{"formula": "intermetallic Sc4PdAu3", "sg": "Pmmm, #47", "xc": "r2SCAN meta-GGA", "palladium electric field gradient (Vzz) [×10²¹ V/m²]": 1.16, "magnitude of the Pd quadrupole coupling constant [MHz]": 18.6, "maximum palladium nuclear quadrupole resonance (NQR) frequency [MHz]": 5.50}
{"formula": "intermetallic Ca4MgZnIn2", "sg": "R-3m, #166", "xc": "r2SCAN meta-GGA", "color coordinate L*": 80, "colour parameter a*": -6, "CIELAB b* (+ yellow, − blue)": -3, "CIELAB chroma C*": 7}
{"formula": "amorphous germanium-arsenic-tellurium (10 at.% Ge, 40 at.% As and 50 at.% Te)", "xc": "r2SCAN with HSE06's shift", "remark": "a learned potential made the glass; this method failed a lab check: Tauc gap, between like materials", "calculated Tauc bandgap Eg [eV]": 0.733}
{"formula": "CuInZrTe2Se", "sg": "Cmcm", "xc": "r2SCAN+rVV10", "tellurium electric field gradient (Vzz) [×10²¹ V/m²]": 9.07, "asymmetry parameter of the electric field gradient at Te": 0.36, "selenium electric field gradient (Vzz) [×10²¹ V/m²]": -5.80, "asymmetry parameter of the electric field gradient at Se": 0.53}
{"formula": "intermetallic V4MoSn", "sg": "Cmmm, #65", "xc": "r2SCAN meta-GGA", "5p-projected electron count per Sn site in the occupied bands": 3.1, "mean energy of the filled tin 5p states measured from the Fermi level [eV]": -3.77}
{"formula": "intermetallic YFeNi", "sg": "Imma, #74", "xc": "r2SCAN meta-GGA", "magnetisation μ0M [T]": 0.56, "spin polarization at the Fermi level [%]": -31}
{"formula": "intermetallic CaLa2Bi2", "sg": "P4/mbm, #127", "xc": "r2SCAN+rVV10", "imaginary dielectric function ε2 (interband only) at 0.5 eV": 13, "imaginary dielectric function ε2 (interband only) at 0.75 eV": 16, "imaginary dielectric function ε2 (interband only) at 1 eV": 16, "imaginary dielectric function ε2 (interband only) at 1.25 eV": 14, "imaginary dielectric function ε2 (interband only) at 1.5 eV": 13, "imaginary dielectric function ε2 (interband only) at 2 eV": 12}
{"formula": "Na3LaAc2S6 (sodium lanthanum actinium sulfide)", "sg": "C2/m, #12", "xc": "r2SCAN+rVV10", "CBM effective mass [m_0]": 0.63}
{"formula": "NiF3", "sg": "C2/m", "xc": "r2SCAN+U+rVV10", "exfoliation energy per unit area [meV Å⁻²]": 15.0, "layer exfoliation energy (ΔE_exf) [meV per atom]": 40, "IE (monolayer) [eV]": 9.78, "χ (monolayer) [eV]": 8.43, "vertical distance between the top and bottom atoms of a layer [angstrom]": 2.02}
{"formula": "Mo2Rh3Pt3", "sg": "Pm", "xc": "r2SCAN meta-GGA", "reflectivity (450 nm) [%]": 71, "reflectivity (550 nm) [%]": 65, "reflectivity (633 nm) [%]": 63, "reflectivity (650 nm) [%]": 63}
{"formula": "GaAs/Ge(110) heterojunction with N replacing an interfacial Ge atom", "case": "1.46×10¹⁴ per cm²", "xc": "HSE06 hybrid DFT", "energy on the substitutional site in the interior of Ge relative to the main interface site [eV]": 0.33, "total energy with the impurity replacing Ge in the first atomic layer of Ge minus that with it at the main interface site [eV]": 0.00}
{"formula": "cubic Mn2FeGa", "xc": "DFT-LDA", "remark": "doubtful", "mean density of states in a window of roughly ±0.2 eV centred on EF [states/eV per atom]": 1.041, "mean magnitude of the group velocity on the Fermi surface [10⁵ m/s]": 1.260, "spin polarization near the Fermi level [%]": 86.33, "highest spin magnetic moment among all atomic sites [μB]": 2.576}